CaGaTeO5 in C2/c
functional: r2SCAN
states at Fermi level with spin-orbit coupling: 0.11 per eV per atom

SrYOsO₆ in P-31c, trigonal
functional: r2SCAN
states at Fermi level with spin-orbit coupling: 0.41 per eV per atom

Ta₂Mn₂₁C₆ in Fmm2, orthorhombic
functional: r2SCAN
states at Fermi level with spin-orbit coupling: 0.50 per eV per atom
cohesive energy with spin-orbit coupling: 4.44 eV/atom

Ce₂SbO₂ in I4/mmm, tetragonal
functional: r2SCAN
states at Fermi level with spin-orbit coupling: 1.35 per eV per atom

KBaAg₂Te₄ in I4mm, tetragonal
functional: r²SCAN+rVV10
states at Fermi level with spin-orbit coupling: 0.18 per eV per atom

ordered W₀.₅Mo₀.₅Ge₂ in P4/mmm, tetragonal
functional: r2SCAN
states at Fermi level with spin-orbit coupling: 0.17 per eV per atom

ZrIr₂Pt in P4/mmm, tetragonal
functional: r2SCAN
states at Fermi level with spin-orbit coupling: 0.42 per eV per atom
cohesive energy with spin-orbit coupling: 6.76 eV/atom

CaRhPtSi₂ in I-4m2, tetragonal
functional: r2SCAN
states at Fermi level with spin-orbit coupling: 0.44 per eV per atom
cohesive energy with spin-orbit coupling: 5.36 eV/atom

Ta₂Fe₃Sn in P6₃/mmc, hexagonal
functional: r2SCAN
states at Fermi level with spin-orbit coupling: 0.69 per eV per atom

Ta₆CN in P-31c, trigonal
functional: r2SCAN
states at Fermi level with spin-orbit coupling: 0.73 per eV per atom
cohesive energy with spin-orbit coupling: 7.75 eV/atom

Pd₄Au₅ in I4/mmm, tetragonal
functional: r2SCAN
states at Fermi level with spin-orbit coupling: 0.42 per eV per atom

Cu2InSnSe4 in I-42m
functional: r²SCAN+rVV10
states at Fermi level with spin-orbit coupling: 0.39 per eV per atom

SrPd₅Te₂ in Immm, orthorhombic
functional: r2SCAN
states at Fermi level with spin-orbit coupling: 0.54 per eV per atom

Ca₂Pd₅Au₂In in P4/mbm, tetragonal
functional: r2SCAN
states at Fermi level with spin-orbit coupling: 0.33 per eV per atom

MgGa₂Te₄ in R-3m, rhombohedral
functional: r²SCAN+rVV10
states at Fermi level with spin-orbit coupling: 0.009 per eV per atom

BaSn₂ in P6₃/mmc, hexagonal
functional: r2SCAN
states at Fermi level with spin-orbit coupling: 0.09 per eV per atom